Task: estimate the HSE06 result for the Ga_Ti defect in amorphous O60Sr20Ti20 (remark: this method failed its lab check; a learned potential made the glass).
Answer: σ of ε(0/-1) − E_VBM over sites 0.26 eV